First-principles data

crystal & space group & functional & remark & result \\
\hline
Sr4Cu2O7 & C2/m & r2SCAN+U & - & unit-cell volume 360.1 Å³; number of formula units Z 2 \\
Rb3MgCd2Br9 & P-3m1 & r2SCAN+rVV10 & - & conventional cell volume 473.9 Å³; number of formula units Z 1; volume per atom 31.59 Å³ \\
MgZr5N6 & C2/m & PBEsol & - & cell volume 277.7 Å³; number of atoms in the cell 24 \\
Sr2SnO4 & Cmce & MACE-MPA-0 (machine-learned potential) & - & unit cell volume 429.5 Å³; number of formula units Z 4 \\
Zr2C & P-3m1 & r2SCAN & - & conventional cell volume 52.23 Å³; number of atoms in the cell 3 \\
crocoite (PbCrO4) & - & r2SCAN+rVV10 & - & unit cell volume 343.4 Å³; number of atoms in the cell 24 \\
Pt2CuB & Cmcm & r2SCAN & - & cell volume 198.4 Å³; number of atoms in the cell 16 \\
TaGeNi12Ga2 & I4/mmm & MACE-MPA-0 (machine-learned potential) & - & cell volume 374.2 Å³; number of formula units Z 2 \\
CaZr2Ir2 & I4/mmm & r2SCAN & - & unit cell volume (Z = 2) 224.2 Å³; volume per atom 22.42 Å³ \\
TiO2 & P3_221 & GFN1-xTB (tight binding) & - & volume of the unit cell (9 atoms) 153.2 Å³; volume per atom 17.02 Å³ \\
Y2CoB10 & Pbam & r2SCAN & - & unit cell volume 253.0 Å³; number of atoms in the cell 26; volume per atom 9.730 Å³ \\
CrGaF5 & Immm & SevenNet-0 (machine-learned potential) & - & volume of the conventional unit cell 190.0 Å³; number of formula units Z 2 \\
RuAl2 & I4/mmm & r2SCAN & - & volume of the unit cell 82.32 Å³; number of formula units Z 2 \\
Ba3CdTa2O9 & P-3m1 & SevenNet-0 (machine-learned potential) & - & unit cell volume (15 atoms) 225.8 Å³ \\
Li4BaCu3F12 & Im-3 & r2SCAN & - & unit cell volume (Z = 2) 427.2 Å³; volume per atom 10.68 Å³ \\
Ti8O15 & C2/m & PBEsol & - & unit cell volume (Z = 2) 509.7 Å³ \\
CrNbSe4 & P-6m2 & LDA & doubtful & unit cell volume 115.9 Å³; number of atoms in the cell 6 \\
NbN & P-62m & SevenNet-0 (machine-learned potential) & - & unit cell volume (Z = 3) 70.58 Å³ \\
TaW2Ru & Pm & optB86b-vdW & - & unit-cell volume (Z = 1) 63.08 Å³ \\
K2SrV2O7 & I4/mmm & PBE+U & - & unit-cell volume (Z = 2) 318.5 Å³; volume per atom 13.27 Å³ \\
Rb2Na2PaSe4 & C2/m & r2SCAN+rVV10 & - & volume of the unit cell 546.7 Å³; number of atoms in the cell 18 \\
NaYSeTe & R3m & r2SCAN & - & conventional cell volume (hexagonal axes, Z = 3) 342.2 Å³ \\
Mg8RhGa2 & C2/m & r2SCAN & - & conventional cell volume 427.2 Å³; number of formula units Z 2; volume per atom 19.42 Å³ \\
WMoSe4 & P-6m2 & HSE06+D3 & - & unit cell volume 115.0 Å³; number of formula units Z 1; volume per atom 19.16 Å³ \\
EuTl & Pm-3m & r2SCAN & - & volume of the conventional unit cell 62.12 Å³; number of atoms in the cell 2 \\
TiVO4 & Pc & PET-OMat-S (machine-learned potential) & - & cell volume V 126.6 Å³; number of atoms in the cell 12 \\
SrNdGaO4 & I4mm & r2SCAN & - & unit cell volume (14 atoms) 181.9 Å³; volume per atom 12.99 Å³ \\
WNb4 & C2/m & PBEsol & - & volume of the unit cell 170.1 Å³; number of atoms in the cell 10 \\
YZrBi & I4/mmm & PET-OMat-S (machine-learned potential) & - & volume of the conventional unit cell 320.3 Å³; number of atoms in the cell 12; volume per atom 26.69 Å³ \\
Ba3SnTa2O9 & P-3m1 & MACE-MPA-0 (machine-learned potential) & - & volume of the conventional unit cell 241.2 Å³; number of formula units Z 1 \\
AgCdBi & C2/m & r2SCAN+SOC & - & cell volume V 310.2 Å³; number of atoms in the cell 12 \\
W5MoN6 & P3m1 & optB88-vdW & - & volume of the conventional unit cell (12 atoms) 142.9 Å³ \\